Compound & Space group & Functional & Result \\
\hline
ZrTiC$_{2}$ & I4$_{1}$/amd, #141 & DFT (r2SCAN) & cell volume V 186.9 Å³; number of formula units Z 4 \\
GaCdNd & P$\bar{6}$2m, #189 & DFT (r2SCAN) & unit cell volume 212.6 Å³; number of formula units Z 3 \\
BaPd3Ga2 & P6/mmm & BEEF-vdW & volume of the conventional unit cell 121.3 Å³; number of formula units Z 1 \\
Sn$_{2}$CuAu & P$\bar{6}$m2, #187 & DFT (PBE) & unit-cell volume (Z = 2) 172.1 Å³ \\
Cs4CuO4 & P-1 & DFT (r2SCAN) & unit cell volume (18 atoms) 443.2 Å³ \\
PbW$_{3}$ & C2/m, #12 & DFT (r2SCAN) & cell volume (Z = 24) 1876 Å³; volume per atom 19.54 Å³ \\
Zn$_{2}$Mg$_{2}$S$_{3}$Se & P3m1, #156 & HSE12s & volume of the conventional unit cell 176.9 Å³; number of formula units Z 1 \\
W$_{6}$NbTa$_{5}$ & Immm, #71 & PET-MAD-S 1.6 (machine-learned potential) & volume of the conventional unit cell 404.9 Å³; number of formula units Z 2; volume per atom 16.87 Å³ \\